First-principles data

r²SCAN+rVV10 gives monoclinic NbS3Br in C2/m a unit cell volume of 437.4 Å³ and a number of atoms in the cell of 20. optB86b-vdW gives trigonal Li2Cu2ScTe4 in P-3m1 a unit cell volume (Z = 1) of 206.6 Å³. SOGGA predicts that Sc2IrPt3 in R-3m has a conventional cell volume (hexagonal axes, 18 atoms) of 301.4 Å³. PBE predicts that rhombohedral TiGa3O6 in R3 has a volume of the unit cell (hexagonal axes) of 312.3 Å³ and a number of atoms in the cell of 30.